Cl8H2PuRb in P-1 was studied in r2SCAN+rVV10, where its magnitude of the spin contribution to the plutonium magnetic moment in the presence of SOC equals 2.94 Bohr magnetons and its net spin moment μS from a spin-orbit calculation equals 2.86 μB per formula unit.

Within r2SCAN+rVV10, I6PdPu in C2/m is found to have a magnitude of the spin contribution to the plutonium magnetic moment in the presence of SOC of 4.28 Bohr magnetons.

Co8Hf3Ni in R3m was studied in r²SCAN, where its magnitude of the spin contribution to the hafnium magnetic moment in the presence of SOC equals 0.28 Bohr magnetons, its magnitude of the spin contribution to the nickel magnetic moment in the presence of SOC equals 0.49 Bohr magnetons and its net spin moment μS from a spin-orbit calculation equals 10.45 μB per formula unit.

CmSeCl in Pnma was studied in r²SCAN, where its magnitude of the Cm spin magnetic moment with spin-orbit coupling equals 6.59 Bohr magnetons.